Computed values

## monoclinic Hg4Cd4S7Se in Pm
GGA-PBEsol results
conventional cell volume (16 atoms): 408.8 Å³

## monoclinic Na2O2Cl in C2/m
r²SCAN results
cell volume: 169.4 Å³
number of formula units Z: 2
volume per atom: 16.94 Å³